Simulation summary

Calculations on rhodium diselenide (Pnnm, #58) with r²SCAN yield a ħω_p (intraband, unscreened) of 4.17 eV, a minimum unscreened ħω_p over polarizations of 3.85 eV, a first (lowest) plasmon energy of 20.83 eV, a solar absorptance α_s (opaque) of 52 %, a daylight transmission at 10 nm thickness of 28 % and a width of the hyperbolic frequency range of 0.00 eV.
Calculations on ZrInAl2 (P4/mmm, #123) with r²SCAN yield a ħω_p (intraband, unscreened) of 6.46 eV, a minimum unscreened ħω_p over polarizations of 6.39 eV, a first (lowest) plasmon energy of 14.67 eV, a solar absorptance α_s (opaque) of 39 %, a daylight transmission at 10 nm thickness of 26 % and a width of the hyperbolic frequency range of 0.00 eV.
With r²SCAN, we obtain for Tc8N (P-3m1, #164) a ħω_p (intraband, unscreened) of 5.30 eV, a minimum unscreened ħω_p over polarizations of 4.90 eV, a first (lowest) plasmon energy of 11.30 eV, a solar absorptance α_s (opaque) of 34 %, a daylight transmission at 10 nm thickness of 11 % and a width of the hyperbolic frequency range of 0.00 eV.
Calculations on TiNbC (R-3m, #166) with r²SCAN yield a ħω_p (intraband, unscreened) of 3.45 eV, a minimum unscreened ħω_p over polarizations of 2.89 eV, a first (lowest) plasmon energy of 9.40 eV, a solar absorptance α_s (opaque) of 46 %, a daylight transmission at 10 nm thickness of 26 % and a width of the hyperbolic frequency range of 0.00 eV.